Computed values

rev-vdW-DF2 gives La₂YMg [#47] an E_form of 0.00 eV/atom. r2SCAN meta-GGA gives Y₃IrIn₅ [#189] an E_form of -0.70 eV/atom. optB88-vdW predicts that Ga₆N₃As₂Sb [#8] (remark: doubtful: it includes the strain energy of another functional's geometry) has an E_form of -0.21 eV/atom. r2SCAN+rVV10 gives SnMoN₂ [#11] an E_form of -0.14 eV/atom. r2SCAN meta-GGA gives Sc5Ru4Cd [P4/mmm] an E_form of -0.57 eV/atom. r2SCAN meta-GGA predicts that Ti₂AgC [#194] has an E_form of -0.52 eV/atom. r2SCAN meta-GGA predicts that TiNb₃S₆ [#182] has an E_form of -1.47 eV/atom. r2SCAN meta-GGA gives Na4MoO5 [P-1] an E_form of -2.06 eV/atom. GGA-PBEsol predicts that RuNi₃Cu₃Al [#160] has an E_form of -0.01 eV/atom. r2SCAN+rVV10 predicts that Ba₂Cu₂HfSe₅ [#12] has an E_form of -1.51 eV/atom. WC predicts that TiSi₄C₅ [#82] (remark: doubtful: it includes the strain energy of another functional's geometry) has an E_form of -0.15 eV/atom. DFT-LDA predicts that MgSnN2 [Cm] (remark: doubtful: it includes the strain energy of another functional's geometry) has an E_form of -0.60 eV/atom.